PBE+D3(BJ) predicts that a sheet of InGaSe2 (P63mc) (3 layers) has a cleavage energy of 0.30 J/m².
When SrThO3 (Pnma) is measured, the density is 7.07 g/cm³ (orthorhombic perovskite, theoretical density). r2SCAN gives SrThO₃ (strontium thorate) (#62) a mass density of 7.19 g/cm³, an energy relative to competing phases of 76 meV atom⁻¹ and a cohesive energy E_c of 6.88 eV/atom.